NbMo3 (P4/mmm)
functional: PET-OMAD-S (machine-learned potential)
absolute entropy at 298.15 K: 115.80 J/(mol K)

TiMg7 (Fm-3m)
functional: DFT (r2SCAN)
E_above_hull: 76 meV per atom
crystal binding energy relative to isolated atoms: 2.01 eV per atom
N(E_F): 0.50 per eV per atom
unrenormalized Sommerfeld coefficient γ_0: 9.36 mJ/(mol K²)
ρ: 2.08 g/cc